DFT results

According to PBEsol+DMFT, Nb7Rh6 intermetallic (R-3m, rhombohedral) has an electronic heat capacity coefficient γ of 30.54 mJ/(mol K²).
According to PBEsol+DMFT, lanthanum osmium iron silicide (La2OsFeSi4) (Amm2, orthorhombic) has an electronic heat capacity coefficient γ of 14.848 mJ/(mol K²).
At the DFT-r2SCAN level, GeSiO4 (Cmmm, orthorhombic) shows a lowest optical phonon at the zone centre (negative if imaginary) of 196.0 cm⁻¹, a mean linear thermal expansion coefficient at 300 K of 4.280 10⁻⁶/K, a mean Grüneisen parameter at 300 K of 1.196, a heat capacity at constant pressure at 300 K of 92.34 J/(mol K) and an entropy at 298.15 K of 63.72 J/(mol K).
According to DFT-PBEsol, indium gallium aluminum nitride (InGaAl2N4) (Cm, monoclinic) has a lowest optical phonon at the zone centre (negative if imaginary) of 122.0 cm⁻¹, a mean linear thermal expansion coefficient at 300 K of 3.387 10⁻⁶/K, a mean Grüneisen parameter at 300 K of 0.751, a heat capacity at constant pressure at 300 K of 138.16 J/(mol K) and an entropy at 298.15 K of 122.00 J/(mol K).
At the DFT-r2SCAN level, Ta2IrPd intermetallic (P4/mmm, tetragonal) shows an energy above hull of 79 meV/atom, a cohesive energy of 7.26 eV/atom, a states at Fermi level of 0.69 per eV per atom, an unenhanced Sommerfeld coefficient of 6.48 mJ/(mol K²), a density of 17.17 g/cm³ and a formation energy with spin-orbit coupling of -0.479 eV/atom.
At the PBEsol+DMFT level, Sr2Ni3Ag4 (Fmmm) shows an electronic heat capacity coefficient γ of 15.750 mJ/(mol K²).
At the DFT-r2SCAN level, lanthanum iron aluminum sulfide (La3FeAlS7) (P63, hexagonal) shows an isochoric heat capacity (50 K) of 77 J/(mol K), an isochoric heat capacity (100 K) of 169 J/(mol K), an isochoric heat capacity (200 K) of 248 J/(mol K), an isochoric heat capacity (298 K) of 274 J/(mol K), an isochoric heat capacity (600 K) of 293 J/(mol K) and an isochoric heat capacity (1000 K) of 296 J/(mol K).
According to PBEsol+DMFT, WPt4Pd intermetallic (Pmmm, orthorhombic) has an electronic heat capacity coefficient γ of 10.272 mJ/(mol K²).
In the lab, Nb3S4 (P63/m) shows a Sommerfeld coefficient of 13.58 mJ/(mol K²). According to DFT-r2SCAN, niobium sulfide (Nb3S4) (C2/m, monoclinic) has an energy above hull of 52 meV/atom, a cohesive energy of 5.70 eV/atom, a states at Fermi level of 0.16 per eV per atom, an unenhanced Sommerfeld coefficient of 2.73 mJ/(mol K²) and a density of 5.36 g/cm³.
In the lab, Al (Fm-3m) shows a linear thermal expansion coefficient of 23.5 10⁻⁶/K (99.8% purity), a Grüneisen parameter of 2.17 (fcc), a heat capacity of 24.4 J/(mol K) (fcc, 298 K) and a standard entropy of 6.75 cal/(mol K) (298 K, heat capacity integration). At the DFT-PBEsol level, Al (Fm-3m) shows a mean linear thermal expansion coefficient at 300 K of 19.70 10⁻⁶/K, a mean Grüneisen parameter at 300 K of 2.046, a heat capacity at constant pressure at 300 K of 23.89 J/(mol K) and an entropy at 298.15 K of 26.98 J/(mol K).
According to DFT-r2SCAN, ytterbium germanide (Yb3Ge8) (P-1, triclinic) has an energy above hull of 17 meV/atom, a cohesive energy of 3.84 eV/atom, a states at Fermi level of 0.64 per eV per atom, an unenhanced Sommerfeld coefficient of 16.6 mJ/(mol K²), a density of 7.82 g/cm³ and a formation energy with spin-orbit coupling of -0.472 eV/atom.
According to DFT-r2SCAN, Mg6IrAg3 intermetallic (P21/m, monoclinic) has an energy above hull of 46 meV/atom, a cohesive energy of 2.82 eV/atom, a states at Fermi level of 0.29 per eV per atom, an unenhanced Sommerfeld coefficient of 6.9 mJ/(mol K²), a density of 6.18 g/cm³ and a formation energy with spin-orbit coupling of -0.215 eV/atom.
According to r2SCAN+rVV10, silver gold telluride (Ag8AuTe6) (R-3, rhombohedral) has an energy above hull of 74 meV/atom, a cohesive energy of 2.95 eV/atom, a states at Fermi level of 0.38 per eV per atom, an unenhanced Sommerfeld coefficient of 13.5 mJ/(mol K²), a density of 8.39 g/cm³ and a formation energy with spin-orbit coupling of -0.005 eV/atom.
According to PBEsol+DMFT, hafnium niobium tin sulfide (HfNbSnS6) (P312, trigonal) has an electronic heat capacity coefficient γ of 5.238 mJ/(mol K²).
According to DFT-r2SCAN, barium copper arsenide (BaCu2As2) (I4/mmm, tetragonal) has an isochoric heat capacity (50 K) of 55.5 J/(mol K), an isochoric heat capacity (100 K) of 95.5 J/(mol K), an isochoric heat capacity (200 K) of 116.0 J/(mol K), an isochoric heat capacity (298 K) of 120.5 J/(mol K), an isochoric heat capacity (600 K) of 123.5 J/(mol K) and an isochoric heat capacity (1000 K) of 124.5 J/(mol K).
According to DFT-r2SCAN, Ru4Rh7Pt intermetallic (P-1, triclinic) has an energy above hull of 33 meV/atom, a cohesive energy of 5.73 eV/atom, a states at Fermi level of 1.14 per eV per atom, an unenhanced Sommerfeld coefficient of 32.2 mJ/(mol K²), a density of 13.26 g/cm³ and a formation energy with spin-orbit coupling of 0.014 eV/atom.